With r2SCAN, we obtain for TiNb5 in No. 12 a cell volume of 214.3 Å³ and a number of atoms in the cell of 12.

Calculations on ordered CuGa0.5Al0.5O2 in No. 164 with revTPSS yield a volume of the unit cell of 84.22 Å³, a number of atoms in the cell of 8 and a volume per atom of 10.53 Å³.

Calculations on MgNH in P6/m with r2SCAN yield a cell volume of 425.5 Å³ and a number of formula units Z of 12.

With r2SCAN, we obtain for MnZnF4 in C2/c a cell volume V of 278.3 Å³ and a number of atoms in the cell of 24.

Calculations on CrNiSe2 in No. 164 with PET-OMat-S (machine-learned potential) yield a volume of the conventional unit cell of 66.85 Å³, a number of atoms in the cell of 4 and a volume per atom of 16.71 Å³.

Calculations on θ-iron carbide with r2SCAN yield a unit cell volume (16 atoms) of 153.9 Å³ and a volume per atom of 9.620 Å³.

Calculations on IrNi in Cmmm with r2SCAN yield a unit cell volume of 51.71 Å³ and a number of atoms in the cell of 4.

With WC, we obtain for MoAl5 in Amm2 a cell volume V (Z = 2) of 186.6 Å³.

With BEEF-vdW, we obtain for Nb2Pd2LiAg in Amm2 a unit cell volume of 198.1 Å³, a number of formula units Z of 2 and a volume per atom of 16.51 Å³.

Calculations on ordered Cs0.5Rb0.5LiCdTe2 in No. 21 with HSE06 yield a volume of the conventional unit cell of 675.5 Å³ and a number of atoms in the cell of 20.

Calculations on La3Al in No. 221 with r2SCAN+rVV10 yield a unit-cell volume of 121.5 Å³ and a number of atoms in the cell of 4.

Calculations on δ-TiH2 in Fm-3m with SevenNet-0 (machine-learned potential) yield a volume of the conventional unit cell (Z = 4) of 86.54 Å³.

Calculations on La3Tl3Se2STe3 in No. 8 with OFR2 yield a unit cell volume (24 atoms) of 798.0 Å³.

Calculations on Rb2CsNbO4 in Fmm2 with MACE-MPA-0 (machine-learned potential) yield a cell volume (Z = 4) of 826.0 Å³.

With r2SCAN, we obtain for KSbBr2F4 in No. 84 a unit cell volume (16 atoms) of 420.5 Å³.

Calculations on SrYb2O4 in No. 62 with r2SCAN yield a unit-cell volume of 392.8 Å³ and a number of atoms in the cell of 28.